{"formula": "Tl2LaKI6", "sg": "R3", "xc": "WC", "enthalpy of formation [eV atom⁻¹]": -1.40}
{"formula": "HgIn4SnS8", "sg": "R3m", "xc": "r²SCAN", "enthalpy of formation [eV atom⁻¹]": -0.59}
{"formula": "SnGeIn2O5", "sg": "P3m1", "xc": "r2SCAN+rVV10", "enthalpy of formation [eV atom⁻¹]": -1.25}
{"formula": "Ba2MnTaO6", "sg": "I4/mmm", "xc": "r2SCAN+U", "enthalpy of formation [eV atom⁻¹]": -3.07}
{"formula": "thulium orthoferrite (TmFeO3)", "sg": "Pnma", "xc": "HSE", "enthalpy of formation [eV atom⁻¹]": -2.79}
{"formula": "Al3Ta2Sc4C3", "sg": "C2/c", "xc": "r²SCAN", "enthalpy of formation [eV atom⁻¹]": -0.63}
{"formula": "Mn3CaK4F12", "sg": "Im-3m", "xc": "r2SCAN+U", "enthalpy of formation [eV atom⁻¹]": -3.20}
{"formula": "Ga2CuAg", "sg": "Pmm2", "xc": "BEEF-vdW", "enthalpy of formation [eV atom⁻¹]": 0.04}
{"formula": "La2MgN2", "sg": "I4/mmm", "xc": "PET-OMat-S (machine-learned potential)", "enthalpy of formation [eV atom⁻¹]": -1.06}
{"formula": "GaSc3", "sg": "Pm-3m", "xc": "LDA", "enthalpy of formation [eV atom⁻¹]": -0.37}
{"formula": "AlTe", "sg": "F-43m", "xc": "LDA", "enthalpy of formation [eV atom⁻¹]": 0.13}
{"formula": "Zn2PtRhTi2", "sg": "P-6m2", "xc": "HSE", "enthalpy of formation [eV atom⁻¹]": -0.66}
{"formula": "Al2Rh3IrW2", "sg": "Cmcm", "xc": "HSE", "remark": "doubtful: it includes the strain energy of another functional's geometry", "enthalpy of formation [eV atom⁻¹]": -0.77}
{"formula": "ZrTi4In", "sg": "Cmmm", "xc": "r²SCAN", "enthalpy of formation [eV atom⁻¹]": -0.12}
{"formula": "AuP", "sg": "Imma", "xc": "HSE", "remark": "doubtful: it includes the strain energy of another functional's geometry", "enthalpy of formation [eV atom⁻¹]": -0.12}
{"formula": "Zn4Zr5", "sg": "P6_3/mcm", "xc": "r²SCAN", "enthalpy of formation [eV atom⁻¹]": -0.23}
{"formula": "UY6O12", "sg": "R-3", "xc": "r²SCAN", "enthalpy of formation [eV atom⁻¹]": -3.83}
{"formula": "Rb2ZnBr4", "sg": "Pnma", "xc": "r2SCAN+rVV10", "enthalpy of formation [eV atom⁻¹]": -1.62}
{"formula": "Fe2NiIrGe8", "sg": "Immm", "xc": "HSE", "remark": "doubtful: it includes the strain energy of another functional's geometry", "enthalpy of formation [eV atom⁻¹]": 0.08}
{"formula": "ScSbSe2", "sg": "R-3m", "xc": "r2SCAN+rVV10", "enthalpy of formation [eV atom⁻¹]": -1.12}
{"formula": "GaRbGeBr6", "sg": "P312", "xc": "LAK", "enthalpy of formation [eV atom⁻¹]": -1.16}
{"formula": "NiAsO3", "sg": "P1", "xc": "HSE", "enthalpy of formation [eV atom⁻¹]": -1.34}
{"formula": "CuZr2Si2", "sg": "C2/m", "xc": "r²SCAN", "enthalpy of formation [eV atom⁻¹]": -0.81}
{"formula": "Na4Mg4RuBi3", "sg": "P-1", "xc": "r²SCAN", "enthalpy of formation [eV atom⁻¹]": -0.17}